With r2SCAN+rVV10, we obtain for rhombohedral Li6Ag2Sn in #166 an equilibrium crystal shape (ECS) elongation of 1, a flatness of the equilibrium crystal shape of 1.023, a dominant facet family's share of the equilibrium crystal shape (ECS) area of 25 %, an average surface energy of the equilibrium crystal shape of 0.71 J/m^2, a formation energy of a 5-nanometer particle of -0.146 eV per atom and an equilibrium morphology sphericity of 0.97.
With r2SCAN with HSE06 band edges, we obtain for a Cl substitutional on O (Cl_O) in zircon-type ZrSiO4 a (−1/+1) charge transition level above the VBM of 5.00 eV and a (−1/+1) charge transition level below the CBM of 1.45 eV.
Calculations on triclinic CoP4O12 in #2 with r2SCAN+U yield an effective DOS Nv (T = 300 K) of 8.7e+20 cm^-3, an E(VB) − E(VB−1) in the spin channel of the valence-band maximum of 0.00 eV and a separation of the valence-band edges of the two spin channels of 0.02 eV.
Calculations on orthorhombic DyIrSi in #62 with r2SCAN yield a density of states at the Fermi energy of 0.34 per eV per atom.
With r2SCAN, we obtain for ζ-Cu10Sn3 in #176 an interband imaginary permittivity ε″ at 3 eV of 14 and an interband imaginary permittivity ε″ at 5 eV of 7.1.
With r2SCAN, we obtain for monoclinic Nb2Ga3Al4 in #12 a compression modulus of 119 GPa.
With r2SCAN, we obtain for cubic Cs4CdGa12Sb6P4 in #217 a formation energy of -0.4 eV per atom.
Calculations on Ti6C2N in P42/mnm with r2SCAN (remark: without LO-TO splitting) yield a highest optical phonon frequency at Γ of 691 1/cm.
With r2SCAN, we obtain for trigonal SrCoO6Br in #149 a lowest q = 0 optical phonon frequency ν_opt (minus sign if imaginary) of 126.5 1/cm, an average high-frequency dielectric constant of 5.104 and a zero-frequency electronic refractive index (directional average) of 2.259.
With r2SCAN+rVV10 with HSE06 band edges, we obtain for SrHfO3(101) on a Ge(100) substrate, lattice match 3 a valence-band edge of SrHfO3 above that of Ge of -3.99 eV and a conduction-band edge of SrHfO3 above that of Ge of 1.09 eV. As measured, the interface of SrHfO3 with Ge has a valence band offset of 3.27 eV (Ge's edge is the higher).
Calculations on the (001) facet of tetragonal MgHg2CdTe4 in #121 with r2SCAN+rVV10 yield a surface energy σ of 0.2 J/m^2.
Calculations on monoclinic CrCo3P2 in #11 with r2SCAN yield a highest magnetic moment on any atom of 2.77 μ_B, a magnetization of 0.00 T, an absolute spin polarisation at the Fermi level of 0.00 % and a FM stabilisation energy against the most favourable competing order of -38 meV per magnetic atom.